First-principles data

At the r2SCAN+rVV10 level, CdK₄Sb₂ in R3̄m, no. 166 shows a total magnetic moment of 0.00 μB per formula unit.

At the DFT-r2SCAN level, Ti20Al3Si9 in Pm shows a net magnetic moment per formula unit of 0.00 μB.

At the WC level, AmBr₂ in P2₁/c, no. 14 (remark: another spin order may be lower) shows a total spin moment of 7.00 μB/formula unit.

According to WC, tetragonal rutile VO₂ has a magnetic moment of 0.99 μB/formula unit.

At the r2SCAN+rVV10 level, La₃As₂Se in Immm, no. 71 shows a net moment of 0.00 μB/formula unit.

According to r2SCAN+U+rVV10, CuC₂O₄·3H₂O in Pcca, no. 54 has a total magnetic moment per formula unit of 1.00 μB.

At the DFT-r2SCAN level, Ca2Tm3As3TeS in Cm (remark: 4f moments left out) shows a total magnetic moment of 0.00 μB per formula unit.

At the DFT-r2SCAN level, K2Ca2(SO4)3 in P212121 shows a net magnetic moment per formula unit of 0.00 μB.

At the DFT-r2SCAN level, PbSrLi₂O₄ in I4̄2m, no. 121 shows a total magnetic moment of 0.00 μB/formula unit.

According to r2SCAN+rVV10, Sn8TeS7 in R3 has a magnetic moment of 0.00 μB/formula unit.

According to DFT-r2SCAN, InHgF₆ in P1̄, no. 2 has a magnetic moment of 0.00 μB/formula unit.

According to DFT-r2SCAN, CrLa₂C₂ in P4₂/mnm, no. 136 has a total magnetic moment per formula unit of 0.92 μB.